DFT results

According to MACE-MPA-0 (machine-learned potential), hexagonal ScHf₃ in P6₃/mmc has a cell volume (8 atoms) of 180.1 Å³ and a volume per atom of 22.51 Å³. At the r2SCAN+D3(BJ) level, tetragonal Mg₂AlSn in I4/mmm shows a unit-cell volume (Z = 2) of 163.3 Å³. According to GFN1-xTB (tight binding), tetragonal InGaN₂ in P4̄m2 has a volume of the unit cell of 59.33 Å³, a number of formula units Z of 1 and a volume per atom of 14.83 Å³. According to r2SCAN+rVV10, orthorhombic Hg₃BeS₄ in Pmn2₁ has a volume of the conventional unit cell of 353.1 Å³ and a number of atoms in the cell of 16.